DFT results

With GGA-PBEsol, we obtain for hexagonal BaPdAs in P-6m2 an electrons' mean free path at 300 K of 4.897 nm.